First-principles data

Compound & Symmetry & Functional & Result \\
\hline
Ni2PdPtSiGe3 & Pm, monoclinic & SevenNet-l3i5 (machine-learned potential) & volume of the conventional unit cell (8 atoms) 118.9 Å³ \\
SrAu2Al & R-3m & PBEsol & volume of the conventional unit cell (hexagonal axes) 278.4 Å³; number of atoms in the cell 12 \\
NaYO2 & R-3m & MACE-MPA-0 (machine-learned potential) & volume of the conventional unit cell (hexagonal axes) 171.3 Å³; number of atoms in the cell 12 \\
CeBa2O4 & P-62m, hexagonal & r²SCAN & volume of the conventional unit cell 376.7 Å³; number of formula units Z 3 \\
IrSmCa2 & Cmcm, orthorhombic & SevenNet-0 (machine-learned potential) & volume of the conventional unit cell 480.6 Å³; number of formula units Z 4 \\
CdBaOS & P6_3mc, hexagonal & SevenNet-l3i5 (machine-learned potential) & volume of the conventional unit cell (Z = 2) 197.6 Å³; volume per atom 24.70 Å³ \\
Ag3AuSc4 & P4/mmm, tetragonal & PBEsol & volume of the conventional unit cell 153.8 Å³; number of formula units Z 1 \\
Li2BiSbO6 & P4/m & PBE & volume of the conventional unit cell 124.5 Å³; number of atoms in the cell 10 \\
GaBa2Se4 & P2_1/c, monoclinic & HSE06+D3 & volume of the conventional unit cell 1628 Å³; number of atoms in the cell 56; volume per atom 29.08 Å³ \\
Mn2LaSi2 & I4/mmm, tetragonal & PBEsol & volume of the conventional unit cell (Z = 2) 165.3 Å³ \\
Rb2Cr3S4 & Cm & r²SCAN & volume of the conventional unit cell 455.6 Å³; number of atoms in the cell 18 \\
CoNi & P-6m2 & PBEsol & volume of the conventional unit cell 20.73 Å³; number of atoms in the cell 2 \\